LaCrO4(OH) (space group P21/c); r²SCAN; E above hull 0.0 meV per atom; atomisation energy per atom 5.40 eV/atom; density 4.31 g cm⁻³
LaKSe2 (space group R-3m, #166); r2SCAN+rVV10; E above hull 0.0 meV per atom; atomisation energy per atom 4.74 eV/atom; density 4.38 g cm⁻³
K3PtH5 (space group P4/mbm); r²SCAN; E above hull 4 meV per atom; atomisation energy per atom 2.65 eV/atom; density 3.41 g cm⁻³; heat of formation with spin-orbit effects included -0.436 eV/atom
Rh2NbYSb2 (space group Pmn21, #31); r²SCAN; E above hull 0.0 meV per atom; atomisation energy per atom 5.36 eV/atom; density 8.24 g cm⁻³; heat of formation with spin-orbit effects included -0.936 eV/atom
Li4NBr (space group R-3m); r²SCAN; E above hull 9 meV per atom; atomisation energy per atom 2.96 eV/atom; density 2.47 g cm⁻³
HgK2CsCl5 (space group Immm, #71); r2SCAN+rVV10; E above hull 26 meV per atom; atomisation energy per atom 2.93 eV/atom; density 3.46 g cm⁻³; heat of formation with spin-orbit effects included -1.822 eV/atom
ScLiSeS (space group R3m, #160); r²SCAN; E above hull 7 meV per atom; atomisation energy per atom 4.69 eV/atom; density 3.51 g cm⁻³
M'-type lutetium tantalate; r²SCAN; E above hull 0.0 meV per atom; atomisation energy per atom 7.47 eV/atom; density 9.77 g cm⁻³; heat of formation with spin-orbit effects included -3.519 eV/atom [lab value: LuTaO4 (phase not stated): density 9.75 g/cm³]